First-principles data

DFT-r2SCAN gives a Ca–Zn defect pair (Ca<sub>Ga</sub>–Zn<sub>Ga</sub>) in wurtzite gallium nitride a metastable (0/−) level relative to the valence band maximum of 0.15 eV.
r2SCAN+U+rVV10 gives MnRbCsBr<sub>4</sub> in P2<sub>1</sub>/m a Weiss temperature of -3.9 K.